formula, symmetry, theory, remark, result
Cu2AlSi, Fm-3m, DFT-HSE06, doubtful: the cell is unstable against strain in DFT, C11 48.39 GPa; C12 128.6 GPa; C44 -31.13 GPa
Ta3NbCo4Si4, P-43m, DFT (LDA), -, volume per atom 14.2 Å³/atom